compound  space group  case  theory  computed band gap Eg [eV]
trigonal CoNi3Mn2  P3m1  -  HSE06  0.00
monoclinic ordered GaSe0.5S0.5  P21/m  -  r2SCANh  2.24
LiRhSe2  P-3m1  -  HSE06  1.34
orthorhombic CsLiFeS2  Cmme  -  HSE06  2.14
cubic Rb2NaInF6  Fm-3m  -  WC  5.48
rhombohedral CsAuAl2Br8  R-3  -  HSE06  3.29
monoclinic Ba2Sr2TiGeS8  Pm  at the lattice parameters of Ba2Sr2PbGeS8  ωB97X  7.95
C13H12S2  P21212  -  r2SCAN+rVV10  3.55
Cs3RbF8  Immm  -  r2SCAN+SOC  0.00
cubic LiNbCoAl  P-43m  -  PBEsol  0.00
tetragonal Na2La2SbCl5  I4/mmm  at a pressure of 0.5 GPa  evGW@r2SCAN  0.35
monoclinic V(C4O4)F·2H2O  P21/c  -  r2SCAN+U+rVV10  1.59
Y2Ge3  Immm  (001) surface, 12.5 Å film  HSE06  0.00
C4H7NO4  C2/c  -  HSE06  6.42
In5GaS6  P21/m  -  HSE06  1.61
SbO2At  Cmcm  -  HSE12s  0.00